[r2SCAN] Cu4 Ir1 Zn1 [Cmmm]: 5d orbital population per Ir atom (occupied states) = 8.5, mean energy of the filled iridium 5d states measured from the Fermi level = -2.52 eV, 3d orbital population per Cu atom (occupied states) = 9.8, mean energy of the filled copper 3d states measured from the Fermi level = -2.93 eV, 3d orbital population per Zn atom (occupied states) = 10, mean energy of the filled zinc 3d states measured from the Fermi level = -7.44 eV